Computed values

r2SCAN+rVV10 run on glassy C58H42 (mass density 1.477 g cm⁻³) (remark: a learned potential made the glass) finished: pressure P = 1.1 GPa
r2SCAN+rVV10 run on glassy Si77C5N18 (mass density 2.630 g cm⁻³) (remark: a learned potential made the glass) finished: pressure P = 1.5 GPa
r2SCAN+rVV10 run on glassy C56H44 (mass density 1.779 g cm⁻³) (remark: a learned potential made the glass) finished: pressure P = 7.6 GPa
r2SCAN+rVV10 run on amorphous C87Si13 at 2.571 g/cm³ (remark: a learned potential made the glass) finished: pressure P = 0.6 GPa
r2SCAN+rVV10 run on glassy C93H7 (mass density 2.408 g cm⁻³) (remark: a learned potential made the glass) finished: pressure P = 4.3 GPa
r2SCAN+rVV10 run on glassy Si37B18C5H40 (mass density 1.777 g cm⁻³) (remark: a learned potential made the glass; the alloy has partly unmixed) finished: pressure P = 0.7 GPa